First-principles data

formula; space group; case; functional; result
KCs2BP2; I4/mmm; -; GGA-PBEsol; lowest optical phonon at the zone centre (negative if imaginary) -59.01 cm⁻¹
Sc₂Te₃; P-1, triclinic; -; HSE; "calculated least direct gap 1.32 eV; calculated band gap with spin-orbit coupling 0.42 eV; calculated least direct gap with spin-orbit coupling 0.98 eV"
zinc-blende AlSb(100) on a zinc-blende ZnTe(100) substrate, coincidence cell 2; -; -; r2SCAN+rVV10; shortest distance across 2.57 Å
GaKSnTe₃; Cmcm, orthorhombic; -; r2SCAN+rVV10; "states at the Fermi level per eV per atom of its element (Ga 4s) 0.040; states at the Fermi level per eV per atom of its element (Ga 4p) 0.020; states at the Fermi level per eV per atom of its element (Sn 5s) 0.057; states at the Fermi level per eV per atom of its element (Sn 5p) 0.043; states at the Fermi level per eV per atom of its element (Te 5s) 0.001; states at the Fermi level per eV per atom of its element (Te 5p) 0.052"
C₅H₅N₆NaO; P2₁/c, monoclinic; -; r2SCAN+rVV10; "gap slope with pressure -101 meV/GPa; calculated gap slope with log volume 1.82 eV; calculated least direct gap slope with log volume 1.82 eV; hydrostatic bulk modulus 18.1 GPa"
1L α-In₂Se₃ (octahedral In down) on a Pb(111) electrode; -; -; r2SCAN+rVV10; "unrelaxed work of separation 0.550 J/m²; spacing 3.035 Å; work function of the contact 3.857 eV"
O₅PtSe₂; C2/c, monoclinic; for T = 600 K; r2SCAN+rVV10; "lattice thermal conductivity (a) 1.2 W/(m K); lattice thermal conductivity (b) 1.7 W/(m K); lattice thermal conductivity (c) 2.5 W/(m K)"
orthorhombic YFeO₃(001) deposited on cubic AgCl(110); -; -; r2SCAN+rVV10 with HSE06 band edges; "valence offset (film less substrate) -0.39 eV; conduction offset (film less substrate) 0.89 eV"